Formula & Symmetry & Case & lab value & Theory & Surface electron affinity (EA) [eV] \\
\hline
Ag2HgSiTe2Se2 & C2 & (001) surface, ending in half a plane of Hg over Te, from the bulk band edges & - & r2SCAN+rVV10 & 4.5 \\
yttrium polyphosphate (10-1) & P2_1/m & top layer 2 O, then 2 O (out of P2O2), O, 2 P (out of P2O2), PO, 2 O and 2 O, from the bulk band edges & - & DFT-r2SCAN & 3.5 \\
orthorhombic silicon(IV) selenide (100) & Ibam & top layer Se, then Si, from the bulk band edges & - & DFT-HSE06 & 3.6 \\
BaLaBS4 & P21/m & (110) surface, ending in B over half a plane of S and S, from the bulk band edges & - & DFT-r2SCAN & 3.5 \\
Sr6Y2Al4O15 (100) & C2 & top layer O, then O and Al, from the bulk band edges & - & DFT-HSE06 & 1.5 \\
sodium tellurate(IV) & P2_1/c & (100) surface plane, top layer O, then Na2TeO, from the bulk band edges & - & DFT-HSE06 & 0.9 \\
HfTi2Ni4Sb4 (101) & I-42m & top layer Sb, then Ni, from the bulk band edges & - & DFT-HSE06 & 4.1 \\
Rb3Sb2Br9 (10-10) & P-3m1 & top layer RbBr, then 2 Br, from the bulk band edges & - & DFT-HSE06 & 3.3 \\
CuAlCOCl4 (010) & P-1 & top layer half a layer of Cl, then O, from the bulk band edges & - & r2SCAN+rVV10 & 3.1 \\
Ni2Mn3O8 (110) & C2/m & top layer O, then O and Ni, from the bulk band edges & - & r2SCAN+U & 5.0 \\
CdSnAsP (011) & I2_12_12_1 & top layer half a layer of As, then Cd, from the bulk band edges & - & r2SCAN+rVV10 & 4.3 \\
Rb2Zn3S4 (011) & Ibam & top layer ZnS, then Rb, from the bulk band edges & - & DFT-HSE06 & 2.2 \\
SnSb2Te4 & R-3m & (10-110) surface, ending in Te over Sb, from the bulk band edges & - & r2SCAN+rVV10 & 4.1 \\
BaMgO2 (001) & Pnma & 12.0 Å film & - & DFT-PBEsol & 1.9 \\
inverse perovskite Ba3GeO (010) & Pnma & top layer half a layer of Ba, then BaGe, from the bulk band edges & - & DFT-HSE06 & 1.6 \\
Ag3BiTe3 (10-11) & R-3 & top layer Te, then Ag, from the bulk band edges & - & DFT-HSE06 & 4.0 \\
Ga2TeS & P-3m1 & sheet, 4 layers & - & rev-vdW-DF2 & 4.9 \\
LiAlP2S6 & C2/c & 2D sheet, 1 layer & - & DFT (LDA) & 3.9 \\
gallium orthotantalate (100) & Pna2_1 & 8.4 Å film & - & DFT-HSE06 & 4.1 \\
monoclinic Ba2BiSbO6 (20-1) & - & top layer half a layer of Bi, then BaO2, from the bulk band edges & - & DFT-r2SCAN & 1.2 \\
barium monouranate (001) & Pbcm & top layer half a layer of BaO, then O, from the bulk band edges & - & DFT-HSE06 & 1.4 \\
KClF2 (11-20) & R-3m & 8.6 Å film & - & DFT-PBEsol & 3.3 \\
ZnTe & F-43m & (110) surface, ending in ZnTe over ZnTe, from the bulk band edges & ZnTe (cubic, F-43m): surface electron affinity = 3.53 eV (298 K) & r2SCAN+rVV10 & 3.5 \\
Ba3Te4O11 (001) & P-1 & top layer Te, then BaO3, from the bulk band edges & - & DFT-r2SCAN & 1.5 \\
dilithium cuprate (101) & Immm & top layer Cu, then Li, from the bulk band edges & - & DFT-HSE06 & 2.6 \\
double perovskite strontium copper tellurate (100) & - & top layer 2 O, then Sr2CuTeO2, from the bulk band edges & - & DFT-HSE06 & 3.8 \\
SrCl2·2H2O & C2/c & (100) surface, ending in H over Cl, from the bulk band edges & - & r2SCAN+rVV10 & 1.0 \\
PdSeO4 & C2/c & (11-1) surface, ending in O (out of SeO2) over SeO (out of SeO2) and O, from the bulk band edges & - & DFT-HSE06 & 4.9 \\
chromium(III) metaphosphate (001) & P2_1/c & top layer O (out of 3 O), then CrO (out of CrO3), O, O, P, P, half a layer of O, O, O (out of CrO2), 2 O (out of 3 O) and P, from the bulk band edges & - & r2SCAN+U & 3.5 \\
LaCO (11-1) & C2/m & top layer O, then C, from the bulk band edges & - & DFT-HSE06 & 1.9 \\
SrPt2S4 (001) & P2_1/m & top layer half a layer of Sr2S2, then S, from the bulk band edges & - & DFT-r2SCAN & 2.3 \\
chalcocyanite (copper sulphate) & - & (010) surface plane, top layer half a layer of Cu, then O, from the bulk band edges & - & DFT-r2SCAN & 6.6 \\